According to HSE06 with spin–orbit coupling, holes in RbMnO4 (Pnma) (remark: The holes are so heavy that they may hop rather than move in bands, which the calculation assumes) has a thermoelectric power (TEP) at room temperature with doping of 1e+18 per cubic centimetre of 752 μV/K, a thermoelectric power (TEP) at room temperature with doping of 1e+19 per cubic centimetre of 553 μV/K, a thermoelectric power (TEP) at room temperature with doping of 1e+20 per cubic centimetre of 355 μV/K and a thermoelectric power (TEP) at room temperature with doping of 1e+21 per cubic centimetre of 162 μV/K. At the GAM level, a (010) slab of Cu2GeS2Se (Imm2) (film 16.8 angstroms in thickness) shows a CBM depth below vacuum of 4.46 eV. At the r2SCAN level, Si4Sr3Zn2 (C2/m) shows a C44 of 54.1 GPa, a C55 of 51.1 GPa, a C66 of 49.3 GPa, a C15 of -10.1 GPa, a C25 of -5.4 GPa and a C35 of -17.4 GPa. According to r2SCAN+rVV10, AmCl6Na2 (P42/mnm) has a first-neighbor distance r(Am–Cl) of 2.59 Å and a first-neighbor distance r(Na–Cl) of 2.74 Å. At the HSE06 with spin–orbit coupling level, holes in NH4Al(CO3)(OH)2 (Pnma) shows a thermoelectric power (TEP) at room temperature with doping of 1e+18 per cubic centimetre of 695 μV/K, a thermoelectric power (TEP) at room temperature with doping of 1e+19 per cubic centimetre of 496 μV/K, a thermoelectric power (TEP) at room temperature with doping of 1e+20 per cubic centimetre of 301 μV/K and a thermoelectric power (TEP) at room temperature with doping of 1e+21 per cubic centimetre of 122 μV/K. At the r2SCAN level, yttrium orthoniobate (YNbO4) (P2/c) shows a min. O–1NN distance of 1.857 Å and a distance from O to its farthest first-shell neighbor of 1.964 Å. At the HSE03+SOC level, Ag2Pd5Se (I4mm) shows a volume of 16.4 Å^3/atom. At the r2SCAN level, Ir4Si3TiY2 (P-4m2) shows a reflectance at 450 nm of 48 %, a reflectance at 550 nm of 44 %, a reflectance at 633 nm of 45 % and a reflectance at 650 nm of 46 %. At the r2SCAN+rVV10 level, LaAu3Te3 (R-3) shows a volumetric mass density of 9.19 g/cm³. According to r2SCAN+rVV10, C18H12F4MnN2O6 (P-1) has a C44 of 33.5 GPa, a C55 of 8.7 GPa, a C66 of 10.4 GPa, a C14 of 2.5 GPa, a C15 of 0.0 GPa and a C16 of 3.8 GPa. According to r2SCAN, RhSbS3 (Pnma) has an electron effective mass along the a axis of 0.68 m₀, a m_e*[001] of 0.70 m₀ and a m_e*[010] of 0.89 m₀. According to r2SCAN with HSE06 band edges, the Cu_Ga defect in As2CuGa3Se2 (P-4m2) (Wyckoff 1d, x = 0, y = 0, z = 0.5) (remark: further charges may be stable) has a (0/1−) thermodynamic transition level above the valence band edge of 0.05 eV, a (0/1−) thermodynamic transition level below the conduction band edge of 0.92 eV, a (1−/2−) thermodynamic transition level above the valence band edge of 0.20 eV and a (1−/2−) thermodynamic transition level below the conduction band edge of 0.77 eV.